First-principles data

BaMnGe (P4/nmm) / SevenNet-l3i5 (machine-learned potential) (remark: doubtful: it relaxed to a cell whose proportions differ from the given one's by over 8%) / unit cell volume: 178.6 Å³ / number of formula units Z: 2
YGa$_{12}$ (Fm-3m) / optB86b-vdW / cell volume: 1180 Å³ / number of formula units Z: 4
BiMgMnO6 (P-1) / r2SCAN meta-GGA / unit cell volume (36 atoms): 404.3 Å³
trigonal Te (P3$_{1}$21) / SevenNet-0 (machine-learned potential) (remark: doubtful: it relaxed to a cell whose proportions differ from the given one's by over 8%) / unit cell volume (3 atoms): 99.40 Å³